monoclinic AlIn3P2Sb2 (Pm) by r2SCAN -> mean separation ⟨d⟩ between phosphorus and its 4 closest neighbors 2.531 Å